BaBPO5 (P3221), Ba vacancy, in the growth that favours it most | r2SCAN with HSE06 band edges | formation energy with Fermi level at valence band top (charge +2): 3.70 eV | formation energy with Fermi level at valence band top (charge +1): 4.02 eV | formation energy with Fermi level at valence band top (charge -1): 4.84 eV | formation energy with Fermi level at valence band top (charge -2): 6.91 eV
AgLaSrSe2S (Cmcm, No. 63), lanthanum monovacancy, optimal growth conditions for forming the defect | r2SCAN+rVV10 with HSE06 band edges (remark: further charges may be stable) | formation energy with Fermi level at valence band top (charge +3): 2.39 eV | formation energy with Fermi level at valence band top (charge +2): 2.23 eV | formation energy with Fermi level at valence band top (charge +1): 1.98 eV | formation energy with Fermi level at valence band top (charge 0): 2.74 eV | formation energy with Fermi level at valence band top (charge -1): 3.90 eV | formation energy with Fermi level at valence band top (charge -2): 4.29 eV
BiAg3O3 (I4_1, No. 80), tin replacing bismuth, Wyckoff position 8b (0.1, 0.78, 0.63), chemical potentials fixed by the host's decomposition products | r2SCAN with HSE06 band edges | formation energy with Fermi level at valence band top (charge 0): 2.30 eV | formation energy with Fermi level at valence band top (charge -1): 3.72 eV
MgAgAs-type SnAuSc, nitrogen replacing tin, optimal growth conditions for forming the defect | r2SCAN with HSE06 band edges | formation energy with Fermi level at valence band top (charge 0): 5.10 eV | formation energy with Fermi level at valence band top (charge -1): 5.13 eV
orthorhombic divanadium pentoxide (Pmmn, No. 59), oxygen monovacancy, 4e (0.25, 0.1, 0.49), under optimal growth conditions for forming this defect | r2SCAN+rVV10 with HSE06 band edges (remark: further charges may be stable) | formation energy with Fermi level at valence band top (charge +2): -3.82 eV | formation energy with Fermi level at valence band top (charge +1): -1.41 eV
ordered CdSe0.25S0.75 (R3m, No. 160), interstitial selenium, optimal growth conditions for forming the defect | r2SCAN+rVV10 with HSE06 band edges (remark: further charges may be stable) | formation energy with Fermi level at valence band top (charge +2): 1.32 eV | formation energy with Fermi level at valence band top (charge 0): 1.71 eV | formation energy with Fermi level at valence band top (charge -1): 4.36 eV
Cu2O3 (Fdd2), Cl on O's site, site 8a at 0 0 0.08, in equilibrium with the phases into which the crystal would decompose | r2SCAN with HSE06 band edges (remark: further charges may be stable) | formation energy with Fermi level at valence band top (charge +1): 1.13 eV
pre-perovskite lead(II) titanate (I4/m, No. 87), aluminum replacing titanium, optimal growth conditions for forming the defect | r2SCAN with HSE06 band edges (remark: further charges may be stable) | formation energy with Fermi level at valence band top (charge -1): 2.01 eV
Sr2InTaO6 (C2/m), Co on Ta's site, in the growth that favours it most | r2SCAN with HSE06 band edges | formation energy with Fermi level at valence band top (charge 0): 1.75 eV | formation energy with Fermi level at valence band top (charge -1): 3.44 eV | formation energy with Fermi level at valence band top (charge -2): 6.01 eV
antiperovskite BiCa3N (Pm-3m, No. 221), interstitial calcium, optimal growth conditions for forming the defect | r2SCAN with HSE06 band edges (remark: further charges may be stable) | formation energy with Fermi level at valence band top (charge +2): 2.65 eV | formation energy with Fermi level at valence band top (charge +1): 3.67 eV | formation energy with Fermi level at valence band top (charge 0): 4.71 eV
β-plumbous oxide (Pbcm, No. 57), oxygen monovacancy, optimal growth conditions for forming the defect | r2SCAN+rVV10 with HSE06 band edges (remark: further charges may be stable) | formation energy with Fermi level at valence band top (charge -4): 13.18 eV
T2-Al2MgC2, silicon replacing aluminum, optimal growth conditions for forming the defect | r2SCAN with HSE06 band edges | formation energy with Fermi level at valence band top (charge +1): -0.60 eV | formation energy with Fermi level at valence band top (charge 0): 1.88 eV | formation energy with Fermi level at valence band top (charge -1): 4.97 eV
Cd4TeSeS2 (I-42m, No. 121), sulfur monovacancy, optimal growth conditions for forming the defect | r2SCAN+rVV10 with HSE06 band edges (remark: further charges may be stable) | formation energy with Fermi level at valence band top (charge +2): -0.60 eV | formation energy with Fermi level at valence band top (charge +1): 0.80 eV | formation energy with Fermi level at valence band top (charge 0): 1.41 eV
La2O2Te (I4/mmm), F on O's site, in the growth that favours it most | r2SCAN with HSE06 band edges (remark: further charges may be stable) | formation energy with Fermi level at valence band top (charge +1): -2.10 eV
beta-potassium tetrahydridoborate, strontium replacing potassium, assuming phase equilibrium with the bulk decomposition products | r2SCAN with HSE06 band edges | formation energy with Fermi level at valence band top (charge +1): -3.49 eV | formation energy with Fermi level at valence band top (charge 0): 3.31 eV
Al2Ca3As4 (C2/c, No. 15), carbon replacing arsenic, 8f site at (0.15, 0.09, 0.94), most favorable growth conditions for the defect | r2SCAN with HSE06 band edges | formation energy with Fermi level at valence band top (charge 0): 2.39 eV | formation energy with Fermi level at valence band top (charge -1): 2.41 eV
black elemental phosphorus, substitutional oxygen, optimal growth conditions for forming the defect | r2SCAN+rVV10 with HSE06 band edges | formation energy with Fermi level at valence band top (charge 0): 2.25 eV | formation energy with Fermi level at valence band top (charge -1): 2.27 eV
1T-ZrS2 (P-3m1), Hf on Zr's site, in the growth that favours it most | r2SCAN+rVV10 with HSE06 band edges | formation energy with Fermi level at valence band top (charge +2): 0.96 eV | formation energy with Fermi level at valence band top (charge 0): -0.03 eV
SnCdAg2SeS3 (Cm, No. 8), fluorine replacing sulfur, 2a site at x = 0.86, y = 0, z = 0.72, growth conditions giving the lowest defect formation energy | r2SCAN+rVV10 with HSE06 band edges | formation energy with Fermi level at valence band top (charge +1): 0.47 eV | formation energy with Fermi level at valence band top (charge -1): 2.31 eV
Be3ZnSe4 (P-43m, No. 215), hydrogen at an interstitial site, optimal growth conditions for forming the defect | r2SCAN with HSE06 band edges | formation energy with Fermi level at valence band top (charge +1): 0.96 eV | formation energy with Fermi level at valence band top (charge -1): 4.01 eV
ScGeSbO6 (P4_2nm, No. 102), hydrogen at an interstitial site, optimal growth conditions for forming the defect | r2SCAN with HSE06 band edges (remark: further charges may be stable) | formation energy with Fermi level at valence band top (charge +1): -1.86 eV | formation energy with Fermi level at valence band top (charge -1): 5.32 eV
olivine-type Mg2SiSe4, interstitial selenium, optimal growth conditions for forming the defect | r2SCAN with HSE06 band edges | formation energy with Fermi level at valence band top (charge +4): 1.44 eV | formation energy with Fermi level at valence band top (charge +3): 1.16 eV | formation energy with Fermi level at valence band top (charge +2): 0.79 eV | formation energy with Fermi level at valence band top (charge +1): 1.14 eV | formation energy with Fermi level at valence band top (charge 0): 1.64 eV | formation energy with Fermi level at valence band top (charge -1): 4.38 eV
ordered Ba0.5Ca0.5O (Pnma, No. 62), hydrogen at an interstitial site, optimal growth conditions for forming the defect | r2SCAN with HSE06 band edges (remark: further charges may be stable) | formation energy with Fermi level at valence band top (charge +1): -1.23 eV | formation energy with Fermi level at valence band top (charge -1): 4.23 eV
CaCuSb (P63/mmc), interstitial Ca, in the growth that favours it most | r2SCAN with HSE06 band edges | formation energy with Fermi level at valence band top (charge +2): 4.22 eV | formation energy with Fermi level at valence band top (charge +1): 4.25 eV | formation energy with Fermi level at valence band top (charge 0): 4.43 eV | formation energy with Fermi level at valence band top (charge -2): 5.39 eV
Sb2Te2S (R-3m, No. 166), tellurium on the antimony site, optimal growth conditions for forming the defect | r2SCAN+rVV10 with HSE06 band edges (remark: further charges may be stable) | formation energy with Fermi level at valence band top (charge +1): 0.47 eV | formation energy with Fermi level at valence band top (charge 0): 0.89 eV | formation energy with Fermi level at valence band top (charge -1): 1.26 eV
CdBiS2Br (C2/m, No. 12), bismuth monovacancy, optimal growth conditions for forming the defect | r2SCAN with HSE06 band edges | formation energy with Fermi level at valence band top (charge -3): 6.38 eV
calcite-type indium(III) borate, boron monovacancy, optimal growth conditions for forming the defect | r2SCAN with HSE06 band edges (remark: further charges may be stable) | formation energy with Fermi level at valence band top (charge +2): 1.50 eV | formation energy with Fermi level at valence band top (charge +1): 2.50 eV | formation energy with Fermi level at valence band top (charge 0): 5.17 eV | formation energy with Fermi level at valence band top (charge -1): 7.73 eV | formation energy with Fermi level at valence band top (charge -2): 10.63 eV | formation energy with Fermi level at valence band top (charge -3): 14.22 eV
chalcopyrite Ga0.5Al0.5N, nitrogen on the aluminum site, optimal growth conditions for forming the defect | r2SCAN with HSE06 band edges | formation energy with Fermi level at valence band top (charge +2): 5.72 eV | formation energy with Fermi level at valence band top (charge +1): 6.89 eV | formation energy with Fermi level at valence band top (charge 0): 9.30 eV | formation energy with Fermi level at valence band top (charge -1): 11.92 eV | formation energy with Fermi level at valence band top (charge -2): 16.07 eV
molybdenite (moly disulfide) (P6_3/mmc, No. 194), sulfur monovacancy, optimal growth conditions for forming the defect | r2SCAN+rVV10 with HSE06 band edges (remark: The perfect crystal gains by a distortion that a defect or a carrier set off in another calculation, so it is probably unstable at 0 K, and these numbers are for the undistorted form) | formation energy with Fermi level at valence band top (charge 0): 1.53 eV | formation energy with Fermi level at valence band top (charge -1): 2.49 eV | formation energy with Fermi level at valence band top (charge -2): 4.14 eV
TiAs2O7 (titanium pyroarsenate) (C2/c, No. 15), interstitial arsenic, optimal growth conditions for forming the defect | r2SCAN with HSE06 band edges (remark: further charges may be stable) | formation energy with Fermi level at valence band top (charge +5): -8.30 eV | formation energy with Fermi level at valence band top (charge +4): -6.00 eV | formation energy with Fermi level at valence band top (charge +3): -5.47 eV | formation energy with Fermi level at valence band top (charge +2): -2.11 eV | formation energy with Fermi level at valence band top (charge +1): 0.26 eV
Tl4SiS4 (Cc, No. 9), nitrogen replacing sulfur, 4a site at x = 0.47, y = 0.06, z = 0.62, growth conditions giving the lowest defect formation energy | r2SCAN+rVV10 with HSE06 band edges (remark: further charges may be stable) | formation energy with Fermi level at valence band top (charge +1): 2.63 eV | formation energy with Fermi level at valence band top (charge -1): 3.62 eV | formation energy with Fermi level at valence band top (charge -2): 6.15 eV | formation energy with Fermi level at valence band top (charge -3): 8.54 eV
emplectite CuBiS2, bismuth on the copper site, optimal growth conditions for forming the defect | r2SCAN+rVV10 with HSE06 band edges (remark: further charges may be stable) | formation energy with Fermi level at valence band top (charge +2): 0.29 eV | formation energy with Fermi level at valence band top (charge +1): 1.22 eV | formation energy with Fermi level at valence band top (charge 0): 2.22 eV